We ran DFT-r2SCAN on Ti₃N₂ (R3̄c) (remark: metallic, and in good metals electrons carry most of the heat) and found that its κel at 300 K from the Wiedemann–Franz relation is 17 W/(m K), its B/G is 1.68, its speed of sound (longitudinal) is 9.19 km/s, its transverse acoustic velocity is 5.29 km/s, its Debye sound velocity vD is 5.88 km/s, its Debye temp. is 784 K and its κL,min is 2.2 W/(m K). When CaPd₂Ag₄ (I4/mmm) is calculated with DFT-r2SCAN (remark: metallic, and in good metals electrons carry most of the heat), the κel at 300 K from the Wiedemann–Franz relation is 100 W/(m K), the B/G is 3.36, the speed of sound (longitudinal) is 3.98 km/s, the transverse acoustic velocity is 1.84 km/s, the Debye sound velocity vD is 2.07 km/s, the Debye temp. is 233 K and the κL,min is 0.61 W/(m K).